Calculated properties

La8P3NTe4 (R-3m, rhombohedral); r2SCAN+rVV10; shear modulus: 40.1 GPa; Young's modulus: 101 GPa; Poisson ratio: 0.27; density: 6.15 g/cm³; hydrostatic bulk modulus: 71.8 GPa; universal anisotropy index: 1.2
Mo3CsAs3 (P63/m, hexagonal), (11-20) facet; DFT-r2SCAN (remark: perhaps lowered by a distortion); surface energy: 0.02 J/m²
beta-Al2Ca3N4, at T = 600 K; DFT-r2SCAN; lattice thermal conductivity within one 100 nm grain (a): 2.5 W/(m K); lattice thermal conductivity within one 100 nm grain (b): 2.8 W/(m K); lattice thermal conductivity within one 100 nm grain (c): 2.8 W/(m K)
Ag6Sc2Mg3Ca (I4mm, tetragonal); GAM; volume: 21.4 Å³ per atom
FeV2S6 (C2/m); PBEsol+DMFT; largest lasting moment of a d shell in the paramagnet: 0.274 μB; largest instantaneous moment of a d shell: 1.766 μB; mass enhancement of the quasiparticles: 1.227
Al2ZrSr3O9 (P-3m1, trigonal), neutral V_Al, 45-atom simulation cell, with respect to the elemental phases; MACE-MPA-0 (machine-learned potential); formation energy: 11.90 eV
HoPO4 (I41/amd); r2SCAN shifted to the HSE06 gap; refractive index at long wavelengths: 1.73; electronic permittivity: 3.00; refractive index at 589 nm: 1.75; birefringence at long wavelengths: 0.071; birefringence at 589 nm: 0.073; Abbe number: 75
perovskite MgGeO3; r2SCAN+rVV10; mean electron effective mass: 0.40 electron masses